Task: estimate the DFT (r2SCAN) result for tetragonal SrRu2B2 [I4/mmm].
Answer: ρ × λ (worst axis) 98.8 ×10⁻¹⁶ Ω m²